Calculated properties

Mg5ZnO6 (space group P31m) by PBE -> conventional cell volume (Z = 1) 146.3 Å³
In3GaSb4 (space group R3m) by r²SCAN -> unit cell volume (hexagonal axes) 808.1 Å³, number of formula units Z 3, volume per atom 33.67 Å³
alpha-BiFeO3 by HSE06 -> volume of the conventional unit cell (hexagonal axes) 376.5 Å³, number of atoms in the cell 30, volume per atom 12.55 Å³
Al3NbO7 (space group Cmcm) by r²SCAN -> cell volume (Z = 4) 545.7 Å³
WMoN2 (space group R3) by r²SCAN -> unit cell volume (hexagonal axes) 360.2 Å³, number of formula units Z 9
Al4N2PAs (space group I-4) by r²SCAN+D3(BJ)-ATM+SOC -> volume of the conventional unit cell 238.4 Å³, number of formula units Z 2, volume per atom 14.90 Å³
Cu2CdO4 (space group I41/amd) by r²SCAN+U -> cell volume V (Z = 4) 341.3 Å³
SrInN (space group P4/nmm) by PET-MAD-S 1.6 (machine-learned potential) -> unit cell volume (Z = 2) 125.4 Å³, volume per atom 20.89 Å³
Zn2In2S5 (space group P-3m1) by vdW-DF-C09 -> volume of the unit cell (9 atoms) 173.3 Å³
CoGa2O5 (space group Pnnm) by r²SCAN+U -> cell volume V 400.0 Å³, number of formula units Z 4
Ti4CoNiAl5 (space group Pm) by HISS -> unit cell volume (11 atoms) 165.3 Å³
Ta7VC4 (space group Pm) by HSE06 -> conventional cell volume 160.3 Å³, number of formula units Z 1
DyTiSi (space group P4/nmm) by PBE -> volume of the conventional unit cell 124.9 Å³, number of formula units Z 2, volume per atom 20.82 Å³
InAlAsSb (space group P3m1) by PBEsol -> unit cell volume (4 atoms) 114.0 Å³
In4BAs5 (space group R3m) by PET-OMat-S (machine-learned potential) -> cell volume (hexagonal axes) 796.1 Å³, number of formula units Z 3
GdNbO4 (space group I41/amd) by PBEsol -> cell volume V (Z = 4) 355.1 Å³, volume per atom 14.80 Å³